Calculated properties

Within r2SCAN+rVV10, InGeTe3 [P-31m, trigonal] is found to have a volume of the conventional unit cell of 319.0 Å³ and a number of atoms in the cell of 10.

V3Se2Te4 [P-6m2] was studied in r2SCAN+rVV10, where its unit cell volume (9 atoms) equals 223.6 Å³.

ZrPt2Ni [P4/mmm] was studied in DFT-PBEsol, where its conventional cell volume equals 59.79 Å³ and its number of atoms in the cell equals 4.

Ca2FeO3 [Immm] was studied in hybrid DFT (HSE06) (remark: doubtful), where its conventional cell volume (12 atoms) equals 156.4 Å³.

Within DFT-PBEsol, Cr [P63/mmc, hexagonal] is found to have a cell volume of 45.78 Å³ and a number of atoms in the cell of 4.

MgGeF6 [P-31c] was studied in DFT-PBEsol, where its conventional cell volume equals 185.5 Å³ and its number of formula units Z equals 2.

TaNbCS2 [C2/m, monoclinic] was studied in r2SCAN+D3(BJ), where its volume of the conventional unit cell equals 317.0 Å³, its number of formula units Z equals 4 and its volume per atom equals 15.85 Å³.

YScIn2N4 [Cm, monoclinic] was studied in DFT (r2SCAN), where its conventional cell volume equals 206.2 Å³ and its number of formula units Z equals 2.

Within MACE-MPA-0 (machine-learned potential), VCu3 [Fm-3m] is found to have a unit-cell volume of 201.7 Å³ and a number of atoms in the cell of 16.

Zr4C2NO [R-3m, rhombohedral] was studied in DFT-PBEsol, where its volume of the unit cell (hexagonal axes) equals 295.1 Å³ and its number of atoms in the cell equals 24.

Within DFT-PBE, InAuS3 [C2/c, monoclinic] is found to have a cell volume V of 461.0 Å³ and a number of atoms in the cell of 20.

CsMnBr3 [P63/mmc] was studied in r2SCAN+D3, where its volume of the unit cell equals 320.8 Å³ and its number of formula units Z equals 2.